[PBEsol] TiTaNb (I4mm): volume of the conventional unit cell = 102.9 Å³, number of atoms in the cell = 6
[MACE-MPA-0 (machine-learned potential)] TaWN2 (#164): volume of the conventional unit cell (Z = 3) = 125.6 Å³, volume per atom = 10.46 Å³
[MACE-MPA-0+D3(BJ) (machine-learned potential)] CdHgSeTe (#8): volume of the conventional unit cell (16 atoms) = 519.7 Å³
[r2SCAN] ordered InP0.8As0.2 (#119): volume of the conventional unit cell (20 atoms) = 525.7 Å³
[r2SCAN] cubic ZnIn2S4: volume of the conventional unit cell (Z = 8) = 1205 Å³, volume per atom = 21.52 Å³
[PBE] Nb2VN3 (#12): volume of the conventional unit cell = 243.8 Å³, number of atoms in the cell = 24, volume per atom = 10.16 Å³
[r2SCAN] LiMoO2 (P21/m): volume of the conventional unit cell (Z = 2) = 73.20 Å³, volume per atom = 9.150 Å³
[PBEsol] Na2MgF4 (I4/mmm): volume of the conventional unit cell = 175.8 Å³, number of atoms in the cell = 14